{"formula": "In2PdNi", "sg": "P4/mmm, no. 123", "xc": "rev-vdW-DF2", "density of states within about 0.2 eV of the Fermi level [states/eV per atom]": 0.414, "mean Fermi velocity [10⁵ m/s]": 7.744}
{"formula": "K2MoS4", "sg": "Pnma", "xc": "r2SCAN+rVV10", "elastic constant (C44) [GPa]": 7.0, "elastic constant (C55) [GPa]": 10.0, "elastic constant (C66) [GPa]": 8.7}
{"formula": "YZr4Ru5", "sg": "P4/mmm", "xc": "DFT (r2SCAN)", "plasma frequency [eV]": 4.27, "rms Fermi velocity [×10⁵ m/s]": 6.93, "resistivity times mean free path [×10⁻¹⁶ Ω m²]": 19.9, "lowest plasma frequency [eV]": 3.59, "highest plasma frequency [eV]": 4.58, "resistivity times mean free path along best axis [×10⁻¹⁶ Ω m²]": 17.2}
{"formula": "SmErNCl3", "sg": "C2/m, no. 12", "xc": "r2SCAN+rVV10", "electron mass (along b) [m_e]": 1.1, "electron mass (at 10° from a) [m_e]": 1.3, "electron mass (at 10° from the normal to the ab plane) [m_e]": 4.1}
{"formula": "BaCu2O4", "sg": "Cmmm", "xc": "hybrid DFT (HSE06)", "calculated band gap [eV]": 2.65}
{"formula": "Cr3Ge/InAs(110)", "xc": "r2SCAN with HSE06 band edges", "remark": "this method failed its lab check", "electron barrier [eV]": -0.30, "hole barrier [eV]": 0.55}
{"formula": "NiV2MoO6", "sg": "R3, no. 146", "xc": "MACE-MPA-0 (machine-learned potential)", "remark": "not the ground state; doubtful: it relaxed to a cell whose proportions differ from the given one's by over 8%; without LO-TO splitting", "highest zone-center phonon [cm-1]": 678}
{"formula": "cubic ZrO2(111)/MgGeAs2(100) heterointerface", "xc": "r2SCAN+rVV10 with HSE06 band edges", "valence offset (film less substrate) [eV]": -3.29, "conduction offset (film less substrate) [eV]": 0.188}